Calculated properties

Crystal & Symmetry & System & Method & Result \\
\hline
Cu2NiSc3 & Cmmm & at 2 GPa & DFT (r2SCAN) & longest Ni–neighbour distance in the first coordination sphere 2.763 angstrom; dilatation ΔV/V -1.873 % \\
NbNi5RuW & Pmm2 & - & DFT (r2SCAN) & longest Ni–neighbour distance in the first coordination sphere 2.661 angstrom \\